DFT results

Task: estimate the BEEF-vdW result for intermetallic LuPt$_{2}$Ni [P4/mmm].
Answer: c$_{12}$ 111.7 GPa, c$_{13}$ 122.0 GPa, c$_{33}$ 227.7 GPa, c$_{44}$ 87.42 GPa, largest atomic spin magnetic moment 0.390 μB and ν (Hill average) 0.297